Computed values

Formula; Space group; Method; Result
Ga8As7N; F-43m; r²SCAN; "conventional cell volume 1352 Å³; number of formula units Z 4"
Ti3C2Al; P6_3/mmc; r²SCAN; unit-cell volume (12 atoms) 152.3 Å³